Computed values

BaMg2In2N4 [P-3m1] by r2SCAN -> magnetic moment 0.00 μB/formula unit
TbCoGa5 [P4/mmm] by PBE (remark: other calculations of this phase find no net moment) -> magnetic moment 5.75 μB/formula unit
corundum-type Ti2O3 [R-3c] by PBE+D3 -> magnetic moment 0.00 μB/formula unit
PrZnAsO [P4/nmm] by r2SCAN (remark: 4f moments left out) -> magnetic moment 0.00 μB/formula unit
InTaCl3 (indium tantalum chloride) [R-3] by r2SCAN+rVV10 -> magnetic moment 0.00 μB/formula unit
Sc2SnN (scandium tin nitride) [P63/mmc] by r2SCAN -> magnetic moment 0.00 μB/formula unit
vanadium(II) fluoride [Pa-3] by r2SCAN -> magnetic moment 0.00 μB/formula unit
LiSi8 [Imm2] by r2SCAN -> magnetic moment 0.00 μB/formula unit
Mg-Ag compound MgAg [I41/amd] by r2SCAN -> magnetic moment 0.00 μB/formula unit
Co-Ni-Cu compound CoNi2Cu2 [I4/mmm] by r2SCAN (remark: the magnetic order is undecided) -> magnetic moment 0.00 μB/formula unit
CuCdZn4O6 [R3] by WC (remark: another spin order may be lower) -> magnetic moment 1.00 μB/formula unit
Ba3Si2As4 [C2/c] by r2SCAN -> magnetic moment 0.00 μB/formula unit
Ti3NbC4 (titanium niobium carbide) [Cmmm] by r2SCAN -> magnetic moment 0.00 μB/formula unit
Zn2SiTe4 [I-42m] by HSEsol -> magnetic moment 0.00 μB/formula unit
LiTi(HAsO4)(AsO4) [Pc] by r2SCAN+U -> magnetic moment 0.00 μB/formula unit
penroseite (nickel diselenide) by revTPSS -> magnetic moment 0.00 μB/formula unit